Computed values

crystal	space group	functional	result
InNa3O6SnV	No. 5	r2SCAN+U	G 67 GPa; elastic modulus (E) 167 GPa
PS3Sc4	No. 221	DFT-r2SCAN	G 67.1 GPa; elastic modulus (E) 166 GPa; Poisson's ratio σ 0.24; crystallographic density Dx 3.56 g/cc; incompressibility K 107 GPa; universal anisotropy index (5G_V/GR + KV/KR − 6) 0.86